* Ca3Al3NbSi2O14 (space group P321): r²SCAN V$_{zz}$ at the Si nucleus -2.65 ×10²¹ V/m², asymmetry parameter η of the Si EFG tensor 0.00